Computed values

| Compound | Space group | Case | Functional | Remark | Result | expt. |
|---|---|---|---|---|---|---|
| orthorhombic SrLaAgSe2S | Cmcm | zirconium on the lanthanum site (Zr_La), in the growth that favours it most | r²SCAN+rVV10 with HSE06 band edges | further charges may be stable | defect formation energy with E_F halfway between the VBM and CBM 1.09 eV | - |
| K3NpV2Se6 | C2/m | - | r²SCAN+rVV10 | - | atomic volume 25 A^3/atom | - |
| trigonal ZrS2(0001) grown on tetragonal BaO2(001) | - | - | r²SCAN+rVV10 | - | ideal work of separation 0.373 J/m2; minimum atom–atom distance between film and substrate 2.89 Å; interface dipole (ID) 0.815 eV | - |
| cubic RuTe2(111) grown on hexagonal MoSe2(0001) | - | - | r²SCAN+rVV10 | - | ideal work of separation 0.40 J/m2; minimum atom–atom distance between film and substrate 3.45 Å; interface dipole (ID) 0.04 eV | - |
| monoclinic TeCl3 | Cm | at 4 GPa | HSE06+D3 | - | longest Cl–neighbour distance in the first coordination sphere 2.653 Å; volume change -22.64 % | - |
| rhombohedral Ba2AuP | R3m | - | r²SCAN+rVV10 | - | shear modulus 14.3 GPa; E 36.9 GPa; Poisson's ratio σ 0.29; D_calc 5.81 g/cm^3; bulk modulus under hydrostatic loading 29.3 GPa; universal anisotropy index (5G_V/G_R + K_V/K_R − 6) 0.31 | - |
| ScTi3O6 | Cmmm | - | r²SCAN+U | - | D_calc 4.10 g/cm^3; formation energy with respect to competing phases 21 meV per atom | - |
| tetragonal Co4IrAl5 | P4/mmm | - | r2SCAN meta-GGA | - | incompressibility 196 GPa | - |
| triclinic MgCO3·5H2O | P1 | - | r²SCAN+rVV10 | - | atomic volume 8 A^3/atom | - |
| ZrS2I2 | - | sheet | r²SCAN+rVV10 | - | theoretical widest gap in the density of states around E_F 1.791 eV; theoretical gap between the highest occupied and lowest unoccupied levels 1.791 eV | - |
| hexagonal MoSe2(0001)/rhombohedral CuInO2(11-20) interface | - | - | r²SCAN+rVV10 with HSE06 band edges | - | valence band lineup (film measured from the substrate) -0.13 eV; conduction band lineup (film measured from the substrate) -0.42 eV | - |
| rhombohedral CaZrO3 | R3c | - | r2SCAN meta-GGA | - | D_calc 4.50 g/cm^3; formation energy with respect to competing phases 12 meV per atom; cohesive energy 6.84 eV/atom | CaZrO3 (perovskite type, Pnma): density 4.621 g/cm³ (X-ray cell volume) |